Fe3RhO6 (space group R3) by r²SCAN with spin-orbit coupling in second variation → orbital magnetic moment of the most magnetic atom (r2SCAN) 0.021 Bohr magnetons